Computed values

orthorhombic C4 Nb1 Ti3 (space group No. 65) | r2SCAN meta-GGA (remark: without LO-TO splitting) | top optical phonon 759 cm⁻¹
tetragonal Cr2 Si2 Y1 (space group No. 139), (103) surface, outermost layer Cr, subsurface Si | r2SCAN meta-GGA | tensile surface stress averaged over directions 0.6 N/m